Computed values

Q: What does r2SCAN give for CsTl3F4 in R3m?
A: The unit cell volume (hexagonal axes) is 589.2 Å³ and the number of formula units Z is 3.

Q: What does LDA give for Al1 C1 O1 Sc1 in R$\bar{3}$m?
A: The unit cell volume (hexagonal axes, Z = 6) is 268.9 Å³ and the volume per atom is 11.20 Å³.